Simulation summary

* orthorhombic Ru₂Si₃: r2SCAN, harmonic ω_upper/ω_lower of the lowest phonon gap (r2SCAN, 1 if none) 1.07, DFT-r2SCAN zero point energy 51.8 meV/atom, r2SCAN vibrational entropy at 298 K 110.5 J/(mol K)
* Zn2TiON2 in P21: r2SCAN, harmonic ω_upper/ω_lower of the lowest phonon gap (r2SCAN, 1 if none) 1.04, DFT-r2SCAN zero point energy 67.8 meV/atom, r2SCAN vibrational entropy at 298 K 117.6 J/(mol K)
* Ti₂V₂O₇ in P1̄: harmonic phonons (r2SCAN, with PBEsol+U's Born charges) ω_upper/ω_lower of the lowest phonon gap (r2SCAN, 1 if none) 1, DFT-r2SCAN zero point energy 70.7 meV/atom, r2SCAN vibrational entropy at 298 K 177 J/(mol K), r2SCAN harmonic phonon heat capacity at 298 K 206 J/(mol K)
* KSiB3 in R-3m: r2SCAN+rVV10, harmonic ω_upper/ω_lower of the lowest phonon gap (r2SCAN, 1 if none) 1.05, DFT-r2SCAN zero point energy 92.7 meV/atom, r2SCAN vibrational entropy at 298 K 66.5 J/(mol K)